Task: estimate the r2SCAN result for 57Fe Mössbauer spectroscopy of YbFe4Cm3O12 (space group #6).
Answer: mean isomer shift δ (vs. α-Fe) 0.48 mm/s